| compound | space group | theory | result |
|---|---|---|---|
| Pr(SO₄)(OH) | P2₁/c, No. 14 | r2SCAN | elastic stiffness constant C11 145 GPa; elastic stiffness constant C12 43.1 GPa; elastic stiffness constant C13 77.3 GPa; elastic stiffness constant C22 156 GPa; elastic stiffness constant C23 62.9 GPa; elastic stiffness constant C33 107 GPa |
| KCu5V3O13 | P-1 | r2SCAN | hull distance 12 meV per atom; atomisation energy per atom 4.96 eV per atom; crystal density 4.53 g/cm³ |